Th3Pt3As4 (space group No. 220) by r²SCAN+rVV10 => conventional cell volume (Z = 4) 868.4 Å³, volume per atom 21.71 Å³
LaIr2B2C (space group No. 139) by r²SCAN+rVV10 => volume of the unit cell (12 atoms) 156.4 Å³
δ-SrSiO3 by r2SCAN meta-GGA => unit cell volume (30 atoms) 425.1 Å³
ordered Ga0.5Al0.5N (space group No. 156) by PET-OMAD-S (machine-learned potential) => unit cell volume 131.1 Å³, number of atoms in the cell 12, volume per atom 10.93 Å³
LiInO2 (space group I41/amd) by GGA-PBEsol => unit cell volume 174.4 Å³, number of formula units Z 4
Sn2CdZnO4 (space group No. 123) by GGA-PBEsol => cell volume V 110.4 Å³, number of formula units Z 1, volume per atom 13.80 Å³
HfSn3SSe7 (space group No. 156) by HSE06+D3 => conventional cell volume (12 atoms) 311.5 Å³
NiPtAg2Au4 (space group No. 123) by EAM (force field) => conventional cell volume (Z = 2) 257.3 Å³
Sc2Ti6AsP3 (space group No. 38) by GGA-PBEsol => conventional cell volume 370.8 Å³, number of formula units Z 2
Ta5W4Ru (space group No. 123) by r²SCAN+rVV10 => cell volume V 164.5 Å³, number of formula units Z 1
ordered Mg0.5Zn0.5TlF3 (space group No. 225) by PET-MAD-S 1.6 (machine-learned potential) => unit cell volume (40 atoms) 548.7 Å³
SrAu2ZnIn (space group No. 119) by r2SCAN meta-GGA => volume of the unit cell 230.9 Å³, number of formula units Z 2, volume per atom 23.09 Å³
SrNiRuGe2 (space group No. 22) by HSE06 hybrid DFT => cell volume (Z = 4) 367.5 Å³, volume per atom 18.37 Å³
Mo2Ru (space group I4/mmm) by revTPSS => unit cell volume (Z = 2) 90.24 Å³
AuGa8Sb (space group No. 21) by r2SCAN meta-GGA => unit cell volume 393.8 Å³, number of atoms in the cell 20
Sr2FeCoN4 (space group Cmc21) by r2SCAN meta-GGA => unit cell volume 445.7 Å³, number of formula units Z 4
GdTiVN4 (space group No. 38) by r2SCAN meta-GGA => volume of the conventional unit cell (28 atoms) 298.8 Å³
Mg4S3Te (space group Pm) by GGA-PBEsol => unit cell volume 397.0 Å³, number of formula units Z 2
CoPdSn4 (space group No. 123) by DFT-LDA => unit cell volume (Z = 1) 120.9 Å³
Zn4PS2Br (space group No. 121) by HSE06 hybrid DFT => unit-cell volume (Z = 2) 347.4 Å³, volume per atom 21.71 Å³
Co2Ir6Ni (space group No. 69) by r2SCAN meta-GGA => unit cell volume 475.5 Å³, number of formula units Z 4
PdPtSbP (space group No. 156) by PET-OMAD-S (machine-learned potential) => cell volume 72.21 Å³, number of formula units Z 1, volume per atom 18.05 Å³
LiC8 (space group No. 164) by r²SCAN+rVV10 => volume of the unit cell 71.73 Å³, number of atoms in the cell 9
beta-Na2S2 by r²SCAN0 => unit cell volume (8 atoms) 175.2 Å³